DFT results

PBEsol gives Bi5Ti2Se12 (space group #12) a cell volume V of 1008 Å³ and a number of formula units Z of 2.
r²SCAN predicts that NbSn2Na3N4 (space group #194) has a cell volume V of 299.2 Å³ and a number of formula units Z of 2.
LDA predicts that C11b tungsten silicide has a cell volume V of 79.02 Å³ and a number of atoms in the cell of 6.
PBEsol gives Zn4Hg3Te7 (space group #8) a cell volume V of 854.2 Å³ and a number of formula units Z of 2.
HSE06 predicts that Mg3CsGeSb (space group #129) has a cell volume V of 346.4 Å³, a number of formula units Z of 2 and a volume per atom of 28.87 Å³.
r2SCANh predicts that Mg7Hg8GeSi16As32 (space group I-4) has a cell volume V (Z = 2) of 3021 Å³.
PBE gives InAl3Ga4N8 (space group #166) a cell volume V (hexagonal axes, 48 atoms) of 466.9 Å³.
r²SCAN predicts that Ga38AsN37 (space group #143) has a cell volume V (76 atoms) of 880.8 Å³ and a volume per atom of 11.59 Å³.
PBEsol predicts that CuMoNbTi (space group #216) has a cell volume V (Z = 4) of 242.7 Å³.
MACE-MPA-0+D3(BJ) (machine-learned potential) predicts that TiLa2CaO6 (space group #12) has a cell volume V of 270.7 Å³ and a number of formula units Z of 2.
rev-vdW-DF2 gives WS7F48 (space group #229) a cell volume V (112 atoms) of 1701 Å³ and a volume per atom of 15.19 Å³.
r2SCAN+rVV10 gives LaSc26Bi13 (space group P4mm) a cell volume V (Z = 1) of 996.8 Å³.